{"formula": "Hf2ZrSnSe8", "sg": "P3m1", "case": "In_{Sn} center, sublattice concentration 1/4", "xc": "r²SCAN+rVV10", "remark": "doubtful", "total spin moment ms of the cell [μB]": 0.934}
{"formula": "Sr2HfSnO6", "sg": "P21/c", "case": "Sc_{Hf} center, sublattice concentration 1/4", "xc": "DFT (PBEsol)", "remark": "doubtful: the moment doesn't fit the electron count, so bands are partly filled on this k-mesh", "total spin moment ms of the cell [μB]": 0.624, "largest on-site spin moment [μB]": 0.066}